Simulation summary

Compound & Space group & Functional & Distance to the convex hull [meV atom⁻¹] & Cohesive energy [eV per atom] & N(E$_{F}$) [per eV per atom] & Unenhanced Sommerfeld coefficient γ [mJ/(mol K²)] & ρ$_{calc}$ [g/cm³] & Formation energy per atom including spin-orbit coupling [eV per atom] \\
\hline
NiCoTe$_{6}$ & R$\bar{3}$, #148 & r2SCAN & 117 & 2.91 & 0.59 & 11.04 & 7.72 & -0.038 \\